Compound; Symmetry; System; Functional; Remark; Result; lab value
CoNiTe2O2; P4mm; -1.2% biaxial strain in the (001) plane; PBEsol+DMFT; -; "maximum dynamically screened moment of a d shell in the paramagnetic state 1.447 Bohr magnetons; largest instantaneous d-shell moment m_inst 1.696 Bohr magnetons"; -
monoclinic Cu₂In₂SeS₃; C2; -; HSE; -; computed E_gap 1.09 eV; CuInS1.5Se0.5 (alloy, I-42d): band gap 1.3 eV (film, spray pyrolysis)
GdBrF2; R-3m; -; r2SCAN+rVV10; -; site-projected magnetic moment of Gd 6.88 Bohr magnetons; -
Lu(SeO3)F; P21/c; -; r²SCAN; -; "O 2p PDOS per atom integrated over occupied states 4.9; O 2p-band center vs. VBM (occupied states) -2.67 eV; F 2p PDOS per atom integrated over occupied states 5.6; F 2p-band center vs. VBM (occupied states) -3.54 eV"; -
Cs2WO4; C2/m; -; r²SCAN; -; "Bader partial charge averaged over Cs sites 0.89 e; Bader partial charge averaged over W sites 2.87 e; Bader partial charge averaged over O sites -1.16 e"; -
MgInCr4Se8; F-43m; at 600 K; r²SCAN; -; "50% thermal conductivity accumulation frequency 43 1/cm; 90% thermal conductivity accumulation frequency 96 1/cm"; -
cubic Co₄SnSe₈; F-43m; -; r2SCAN shifted to the HSE06 gap; -; "static index of refraction (electronic only) 4.59; ion-clamped dielectric constant 21.1; n(589 nm) 2.96; absorption threshold for vertical transitions at α = 1 μm⁻¹ 0.50 eV; computed absorption onset energy minus bandgap 0.05 eV; absorption threshold for vertical transitions at α = 10 μm⁻¹ 0.81 eV"; -
hexagonal YZnSn; P6₃/mmc; n-type carriers; r2SCAN+SOC; The undoped crystal's own electrons and holes change the coefficient by 10 μV/K or more up to 10²¹ per cm³ at 300 K, up to 10²¹ at 600 K and up to 10²¹ at 900 K, and the second set's often at heavier doping and lower temperature too. Those values hang on the overlap, and on giving electrons and holes the same relaxation time. r2SCAN can close a real gap. HSE06 gives these bands no gap; "300 K Seebeck coefficient when doped to 1e+18 carriers per cubic centimeter -14 μV/K; 300 K Seebeck coefficient when doped to 1e+19 carriers per cubic centimeter -14 μV/K; 300 K Seebeck coefficient when doped to 1e+20 carriers per cubic centimeter -14 μV/K; 300 K Seebeck coefficient when doped to 1e+21 carriers per cubic centimeter -10 μV/K"; -
monoclinic Na₁₀CaIn₈TiS₂₀; P2; -; HSE; -; computed E_gap 2.37 eV; -
Bi2SiS4; R-3m; -; HSE06+D3; -; computed E_gap 0.75 eV; -
orthorhombic Nd₂Te₃; Pnma; -; r2SCAN+rVV10; without LO-TO splitting; top zone-centre optical mode 160 1/cm; -
monoclinic MgBi₂; C2/m; -; r2SCAN+rVV10; metallic, and in good metals electrons carry most of the heat; "ratio of bulk to shear moduli (K/G) 3.20; speed of longitudinal sound waves 2.45 km/s; transverse elastic wave velocity v_t 1.15 km/s; Debye sound velocity v_D 1.29 km/s; Debye temp. 125 K; minimum lattice thermal conductivity 0.28 W/(m K)"; -